Ti2MnFeIr2Ga2 in P-4m2 was studied in DFT (r2SCAN), where its local magnetic moment on Ti equals -0.12 μB and its local magnetic moment on Mn equals 3.65 μB.
Within r²SCAN+U, Ac4Co3FeO12 (actinium cobalt iron oxide) in P-1 is found to have a local magnetic moment on Fe of 3.86 μB.
Ce3Al intermetallic in Pm-3m was studied in DFT (r2SCAN), where its local magnetic moment on Ce equals 1.09 μB and its local magnetic moment on Al equals -0.08 μB.